Calculated properties

Ag2MoO4 in Cm, No. 8 was studied in r²SCAN shifted to the HSE06 gap, where its refractive index at long wavelengths equals 2.25, its electronic permittivity equals 5.07, its refractive index at 589 nm equals 2.35, its birefringence at long wavelengths equals 0.109, its birefringence at 589 nm equals 0.134 and its Abbe number equals 16.
Within r²SCAN shifted to the HSE06 gap, Na3LiCe3S8 in R-3m, No. 166 is found to have a refractive index at long wavelengths of 2.46, an electronic permittivity of 6.04, a refractive index at 589 nm of 2.95, a birefringence at long wavelengths of 0.299, a birefringence at 589 nm of 0.610 and an onset of direct absorption at 1 per μm of 1.89 eV.